Calculated properties

Crystal & Symmetry & System & Functional & Sommerfeld constant [mJ/(mol K²)] & observed \\
\hline
TiCo4Cu & F-43m & - & PBEsol+DMFT & 61.86 & - \\
A15 Nb3Sn & Pm-3n & +0.8% uniaxial strain along [001] & PBEsol+DMFT & 17.232 & unstrained Nb3Sn (Pm-3n): Sommerfeld coefficient 54 mJ/(mol K²) (sintered powder, in 52 kG field, extrapolated to 0 K) \\
Zr₂MoC₂N & No. 164 & - & PBEsol+DMFT & 5.352 & - \\
Co₂Ni₃ & No. 139 & - & PBEsol+DMFT & 114.55 & - \\